Calculated properties

According to PET-MAD-S 1.6 (machine-learned potential), In4AsPN2 (P-42m) has a unit cell volume of 165.9 Å³ and a number of formula units Z of 1.